Simulation summary

r²SCAN run on MnAu5Zn (P4/mmm) finished: mean atomic volume = 18 Å3/atom
r²SCAN run on SrRhIrAs2 (No. 119) finished: minimum Ir–As interatomic distance = 2.45 Å, minimum Rh–As interatomic distance = 2.45 Å, minimum Sr–As interatomic distance = 3.31 Å
r2SCAN+rVV10 run on Cs3Li2NpBr9 (No. 164) finished: DOS effective mass md* of the conduction band = 8.7 mₑ, conduction band effective density of states Nc at 300 K = 6.5e+20 per cm³, gap to the next-higher conduction band in the same spin channel = 0.00 eV, mh* = 2.6 mₑ, density-of-states mass md* for holes = 5.5 mₑ, effective density of states in the valence band at 300 K = 3.2e+20 per cm³
r²SCAN run on Sr2Au6Al (No. 225) finished: mean Bader effective charge QB of Sr = 1.48 e, mean Bader effective charge QB of Au = -0.83 e, mean Bader effective charge QB of Al = 2.02 e
r²SCAN run on Mg3In4Ga (No. 139) finished: bare conduction-electron plasma energy Ep = 7.70 eV, lowest bare plasma energy over all polarisations = 6.37 eV, first (lowest) plasmon energy = 11.70 eV, plasmonic figure of merit −ε′/ε″ at 633 nm = 2.0, solar absorptance αs (opaque) = 12 %, daylight transmittance of a 10 nm film = 14 %
r²SCAN run on Ba3CaSi2 (No. 72), at 300 kelvin finished: phonon thermal conductivity along the a axis = 0.86 W m-1 K-1, b-direction phonon thermal conductivity kph = 1.1 W m-1 K-1, κL along c = 1.5 W m-1 K-1
r2SCAN shifted to the HSE06 gap run on PtAuTeO6 (No. 15) finished: optical absorption edge at 10 μm⁻¹ (direct transitions only) = 1.91 eV, direct-transition absorption coefficient α(589 nm) = 57 per μm, maximum theoretical PV efficiency for a 0.5-micrometer-thick absorber (direct absorption only) = 24.4 %
GW (G0W0@r2SCAN) run on In3Ga5P2As6 (No. 160), strained +2.4% in shear between [1-100] and [0001] finished: theoretical minimum direct band gap = 0.773 eV
r2SCAN+rVV10 with HSE06 band edges run on Ta(110) contact to CaO(100), coincidence cell 2 (remark: this method failed a lab check: a barrier's change between two metals on one substrate) finished: n-type Schottky barrier height = 1.04 eV, p-type Schottky barrier height = 4.27 eV
HSE06 run on zircon-type hafnium(IV) silicate, Al–P complex (Al_Si–P_Si) (remark: Al_Si–P_Si(-2) has rearranged away from the named sites) finished: (0/2−) charge transition level above the VBM = 5.96 eV, (0/2−) charge transition level below the CBM = 1.28 eV
r²SCAN run on Ba2PdAuIn4 (No. 38) finished: bare conduction-electron plasma energy Ep = 3.83 eV, lowest bare plasma energy over all polarisations = 3.34 eV, first (lowest) plasmon energy = 9.84 eV, plasmonic figure of merit −ε′/ε″ at 633 nm = 0.07, solar absorptance αs (opaque) = 42 %, daylight transmittance of a 10 nm film = 28 %
GGA-PBEsol run on YCo2Cu3 (No. 65) finished: formation energy from the elements = -0.1 eV per atom
r2SCAN+rVV10 run on Y6Bi3As2Te (No. 12) finished: electronic DOS at the Fermi energy = 0.20 per eV per atom
r2SCAN+rVV10 run on CH6Br3MnP (No. 1) finished: net spin moment = 0.0 μB per atom
r2SCAN+rVV10 run on TiSi2(010) [Cmcm] on top of GeAsSe(001) finished: shortest distance across the interface = 2.59 Å, interfacial dipole = -0.79 eV
r²SCAN run on Ni6Cu2SnPb11 (No. 6) finished: mean atomic volume = 21 Å3/atom
HSE06 run on Sr2TbCu2GaO7 (Ima2) (remark: 4f levels left out) finished: theoretical bandgap = 2.8 eV
r2SCAN+U run on orthorhombic YFO (No. 62), at 300 kelvin finished: median MFP of heat-carrying phonons = 41 nm, median heat-carrier speed = 3.5 km/s, median τ of heat-carrying phonons = 9.8 ps
r²SCAN run on layered antiperovskite Li7O2Br3 finished: average volume of lithium atoms by Bader partitioning = 3.4 Å^3, average volume of oxygen atoms by Bader partitioning = 18.5 Å^3, average volume of bromine atoms by Bader partitioning = 35.4 Å^3
r²SCAN run on CsC2N5 (C2/c) finished: compression modulus = 15 GPa
SCAN run on zinc silicon diarsenide (No. 160) finished: DOS within ~0.2 eV of EF = 0.111 states/eV per atom
r²SCAN run on SrMg2Cu9 (No. 194) finished: electric field gradient Vzz at Sr = 2.75 ×10²¹ V/m², ηQ(Sr) = 0.00, magnitude of the Sr quadrupole coupling constant = 20.3 MHz, highest pure quadrupole resonance frequency of strontium = 3.38 MHz, electric field gradient Vzz at Mg = 0.09 ×10²¹ V/m², ηQ(Mg) = 0.00
r²SCAN run on NbZn13 (C2/m) finished: unscreened plasma frequency = 3.45 eV, RMS Fermi velocity = 6.89 ×10⁵ m/s, product of electrical resistivity ρ and carrier mean free path λ = 32.0 ×10⁻¹⁶ Ω m², ωp,min = 2.91 eV, highest plasma frequency ωp in any direction = 4.20 eV, resistivity–mean free path product along the best axis = 22.1 ×10⁻¹⁶ Ω m²
r2SCAN+U run on BaLa4Co5O15 (P-1) finished: mean atomic volume = 12 Å3/atom
GGA-PBEsol run on SrZrPd2 (No. 123) finished: lowest zone-center optical phonon frequency (negative if imaginary) = 66.19 1/cm, phonon contribution to the basal-plane electrical resistivity at 300 K = 15.85 μΩ-cm, c-axis electron-phonon resistivity at 300 K = 29.04 μΩ-cm, λ = 0.267, electron mean free path at 300 K = 8.125 nm
GGA-PBEsol run on BaBO3 (No. 1) finished: mean atomic volume = 15 Å3/atom
HSE06+SOC run on SnIrS (P21/c), holes finished: peak relaxation-time-normalized power factor at 300 K = 3.9 ×10¹⁰ W/(m K² s), peak relaxation-time-normalized power factor at 600 K = 13 ×10¹⁰ W/(m K² s), peak relaxation-time-normalized power factor at 900 K = 25 ×10¹⁰ W/(m K² s)
r2SCAN+rVV10 run on SiO2(100) [P4_12_12] on top of RbLuS2(10-14) finished: shortest distance across the interface = 2.09 Å
r2SCAN+rVV10 run on RbCrSe2 (No. 166) finished: net spin moment = 0.8 μB per atom
r²SCAN run on YAgZn10 (Pmmm) finished: bare conduction-electron plasma energy Ep = 5.34 eV, lowest bare plasma energy over all polarisations = 4.49 eV, first (lowest) plasmon energy = 11.39 eV, plasmonic figure of merit −ε′/ε″ at 633 nm = 0.07, solar absorptance αs (opaque) = 33 %, daylight transmittance of a 10 nm film = 15 %
r²SCAN run on AgAuSn6 (No. 148), 119Sn Mössbauer spectrum finished: Sn IS vs. CaSnO3 or SnO2 = 2.60 mm/s, quadrupole splitting (QS) at the Sn site = 0.49 mm/s, electric field gradient Vzz at Sn = -5.87 ×10²¹ V/m², ηQ(Sn) = 0.13
r2SCAN+rVV10 run on C8H18N2NiP2S2 (P21/c) finished: ∂Eg/∂p = -67.5 meV/GPa, theoretical volume deformation potential of the band gap aV = 0.66 eV, theoretical V(∂Eg^dir/∂V) = 0.66 eV, hydrostatic bulk modulus = 9.7 GPa